TlAuS2 (Cmcm); PET-OMat-S (machine-learned potential); volume of the unit cell (16 atoms) 501.5 Å³
ordered Hf0.5Zr0.5O2 (Pc); PET-OMat-S (machine-learned potential); cell volume V 142.2 Å³; number of atoms in the cell 12